First-principles data

Q: What does DFT (r2SCAN) give for the (110) AgBSe₂ surface [I4̄2d] (top layer Se, then AgB)?
A: The surface energy is 0.2 J m⁻².

Q: What does DFT (r2SCAN) give for the (110) surface of Ti3MoN4 [Pm-3m] (ending in half a plane of Ti2N2 over TiMoN2)?
A: The surface energy is 2.1 J m⁻².

Q: What does DFT (r2SCAN) give for a (101) slab of FeB₂ (iron diboride) [Pnma] (spin-paired calculation)?
A: The surface energy is 2.9 J m⁻².

Q: What does DFT-PBEsol give for the (101̄0) beta-tricalcium dinitride surface (d_slab = 3.5 Å)?
A: The surface energy is 0.7 J m⁻².

Q: What does r2SCAN+rVV10 give for the (010) CuCdGaS₃ surface [Cc]?
A: The surface energy is 0.7 J m⁻².

Q: What does r2SCAN+rVV10 give for the (0001) AcIn₃ surface [P6₃/mmc]?
A: The surface energy is 1.0 J m⁻².

Q: What does DFT (r2SCAN) give for the (101̄) GeSe₂S surface [P1̄]?
A: The surface energy is 0.1 J m⁻².

Task: estimate the DFT (r2SCAN) result for the (221) surface of Mo3B2 [P4/mbm].
Answer: surface energy 3.1 J m⁻²

Q: What does DFT (r2SCAN) give for a (100) slab of avogadrite (potassium borofluoride) (d_slab = 13.0 Å)?
A: The surface energy is 0.3 J m⁻².

Task: estimate the DFT (r2SCAN) result for a (001) slab of SrV₂O₆ (strontium metavanadate) [C2/c] (d_slab = 5.6 Å).
Answer: surface energy 0.4 J m⁻²

Q: What does r2SCAN+rVV10 give for the (101̄1) Al₂(TeO₃)₃ surface [P6₃/m]?
A: The surface energy is 0.5 J m⁻².

Q: What does r2SCAN+rVV10 give for the (100) LaSbS₃ surface [P2₁/c]?
A: The surface energy is 0.2 J m⁻².

Q: What does PET-OMAD-S (machine-learned potential) give for the (112̄0) Mg₄IrPtIn₂ surface [P6̄m2] (d_slab = 9.2 Å)?
A: The surface energy is 1.0 J m⁻².

Task: estimate the DFT (r2SCAN) result for the (011̄5) LiTa₃Os₄ surface [R3̄m].
Answer: surface energy 3.3 J m⁻²

Task: estimate the DFT (r2SCAN) result for the (100) orthorhombic calcium manganese oxide surface.
Answer: surface energy 1.4 J m⁻²

Q: What does r2SCAN+SOC give for the (110) ZrTiCu surface [I4mm] (d_slab = 8.6 Å) (remark: doubtful: it includes the strain energy of another functional's geometry)?
A: The surface energy is 2.0 J m⁻².

Q: What does DFT (r2SCAN) give for the (132) surface of Zr3GeO [Cmcm]?
A: The surface energy is 1.8 J m⁻².

Task: estimate the DFT (r2SCAN) result for the (001) trirutile copper(II) tantalate surface (top layer half a layer of CuO₂, then TaO₂).
Answer: surface energy 1.4 J m⁻²

Task: estimate the DFT (r2SCAN) result for the (221) MgZr₃ surface [Pm3̄m].
Answer: surface energy 1.6 J m⁻²

Task: estimate the DFT (r2SCAN) result for a (010) slab of LaTaO₄ (lanthanum orthotantalate) [Pbca].
Answer: surface energy 1.0 J m⁻²

Q: What does rMS-RPBEl give for the (001) Ta₄NbC₄ surface [I4/m] (d_slab = 8.9 Å) (remark: doubtful: it includes the strain energy of another functional's geometry)?
A: The surface energy is 1.8 J m⁻².

Q: What does DFT-PBEsol give for the (110) Ti₃GeC surface [Cmcm] (d_slab = 12.1 Å)?
A: The surface energy is 2.7 J m⁻².

Task: estimate the r2SCAN+rVV10 result for the (010) surface of Sc2TeSe2 [Immm].
Answer: surface energy 0.5 J m⁻²

Task: estimate the DFT (r2SCAN) result for the (001) Mg₅Zn₂ surface [C2/c] (top layer Mg, then Zn).
Answer: surface energy 0.9 J m⁻²

Task: estimate the DFT (r2SCAN) result for the (100) surface of ScCuSi [Pnma].
Answer: surface energy 1.8 J m⁻²

Task: estimate the DFT (r2SCAN) result for the (100) Mn₄N₃ surface [I4/mmm].
Answer: surface energy 0.8 J m⁻²

Task: estimate the r2SCAN+rVV10 result for the (118) surface of Mg5Te4S [I-4m2].
Answer: surface energy 0.6 J m⁻²

Q: What does r2SCAN+rVV10 give for the (102) MgTiN₂ surface [I4̄2d]?
A: The surface energy is 2.2 J m⁻².

Task: estimate the DFT (r2SCAN) result for the (101) Ho₂Al surface [Pnma] (top layer Ho, then Al and 2 Ho).
Answer: surface energy 1.2 J m⁻²

Task: estimate the DFT (r2SCAN) result for the (001) Zr₁₃Zn₂ surface [P1̄].
Answer: surface energy 1.7 J m⁻²

Task: estimate the DFT (r2SCAN) result for the (310) surface of Sr2MnAlO5 [Ima2] (remark: may be polar).
Answer: surface energy 1.4 J m⁻²

Task: estimate the DFT-PBEsol result for the (010) MgPtPd₄ surface [Cmmm] (d_slab = 17.4 Å).
Answer: surface energy 1.8 J m⁻²